First-principles data

Calculations on YTaC2 [Pnma] with hybrid DFT (HSE06) yield a calculated electronic band gap of 0.00 eV.
Calculations on a sheet of monoclinic Bi<sub>2</sub>Sb<sub>4</sub>S<sub>4</sub>Te<sub>5</sub> [Cm, monoclinic] (2-layer slab) with HSE06+D3(BJ) yield a calculated electronic band gap of 0.69 eV.
With DFT (PBEsol), we obtain for monoclinic CoAl<sub>2</sub>Ga<sub>2</sub> [C2/m, monoclinic] a calculated electronic band gap of 0.00 eV.
Calculations on CePuPBr2 [P3m1] with r2SCAN+rVV10 yield a calculated electronic band gap of 0.00 eV.
With hybrid DFT (HSE06), we obtain for Ba3In2(AsO4)4 [P21/c] a calculated electronic band gap of 4.98 eV.
Calculations on monoclinic Sr<sub>2</sub>Hf<sub>3</sub>O<sub>8</sub> [C2/m, monoclinic] with hybrid DFT (HSE06) yield a calculated electronic band gap of 5.95 eV.
With hybrid DFT (HSE06), we obtain for orthorhombic Dy<sub>2</sub>ScNbO<sub>7</sub> [Imma, orthorhombic] (remark: 4f levels left out) a calculated electronic band gap of 3.96 eV.
With hybrid DFT (HSE06), we obtain for monoclinic NiCoMnSe<sub>3</sub> [P2<sub>1</sub>/m, monoclinic] a calculated electronic band gap of 0.00 eV.
Calculations on tetragonal NiCu<sub>3</sub>Al [I4mm, tetragonal] with hybrid DFT (HSE06) yield a calculated electronic band gap of 0.00 eV.
With DFT-LDA, we obtain for triclinic C<sub>7</sub>H<sub>7</sub>ClO<sub>4</sub> [P-1, triclinic] a calculated electronic band gap of 2.67 eV.
With DFT (r2SCAN), we obtain for tetragonal YNiB<sub>4</sub> [I4/mmm, tetragonal] a calculated electronic band gap of 0.00 eV.
With HISS, we obtain for monoclinic PbZn<sub>3</sub>TeSe<sub>3</sub> [Pm, monoclinic] a calculated electronic band gap of 1.90 eV.
With DFT (PBEsol), we obtain for BaNiO3 (barium nickel trioxide) [No. 186] (-1.5% axial strain in the [11-20] direction) a calculated electronic band gap of 1.01 eV.
With hybrid DFT (HSE06), we obtain for Li2AgCuS2 [Ibam] a calculated electronic band gap of 2.93 eV.
With HSE12, we obtain for tetragonal MnB [I4<sub>1</sub>/amd, tetragonal] a calculated electronic band gap of 0.00 eV. Measurements on MnB (Pnma) find a band gap of 0 eV (a metal, no gap).
Calculations on hexagonal ThS<sub>2</sub> [P6<sub>3</sub>/mmc, hexagonal] with HSE06+D3 yield a calculated electronic band gap of 1.25 eV.